First-principles data

r²SCAN+rVV10 with HSE06 band edges gives rhombohedral CsGeI3(11-20) deposited on orthorhombic BaZnF4(010) a VBM of the film relative to the substrate of 3.79 eV and a CBM of the film relative to the substrate of -2.30 eV.
r²SCAN+rVV10 with HSE06 band edges gives F-43m GaP(110) on Fddd Sc2Se3(001) a VBM of the film relative to the substrate of 0.195 eV and a CBM of the film relative to the substrate of 1.16 eV.